First-principles data

Ca$_6$N$_3$IBr$_2$ (space group P-3m1) by r²SCAN => bandgap pressure coefficient α$_P$ -29.6 meV/GPa, theoretical volumetric deformation potential of the energy gap 1.73 eV, theoretical direct-gap volume deformation potential a$_V$ 1.56 eV, incompressibility K 58.6 GPa
GaSF (space group P3m1) by r2SCAN+rVV10 => bandgap pressure coefficient α$_P$ 41.1 meV/GPa, theoretical volumetric deformation potential of the energy gap -1.42 eV, theoretical direct-gap volume deformation potential a$_V$ -1.91 eV, incompressibility K 34.6 GPa
monoclinic Na$_3$VF$_6$ by r2SCAN+U => bandgap pressure coefficient α$_P$ -5.0 meV/GPa, theoretical volumetric deformation potential of the energy gap 0.26 eV, theoretical direct-gap volume deformation potential a$_V$ 0.26 eV, volume scaling exponent of the magnetic moment 0.01, incompressibility K 52.4 GPa
BaBe(PO$_4$)F (space group Cc) by r²SCAN => bandgap pressure coefficient α$_P$ 94.0 meV/GPa, theoretical volumetric deformation potential of the energy gap -7.37 eV, theoretical direct-gap volume deformation potential a$_V$ -7.61 eV, incompressibility K 78.4 GPa